* ScHfZnIn (P4mm): DFT-PBEsol cell volume (Z = 1) 77.28 Å³
* Cu1 Ge1 Si1 Zr1 (P4/nmm, tetragonal): r2SCAN+SOC cell volume (8 atoms) 128.0 Å³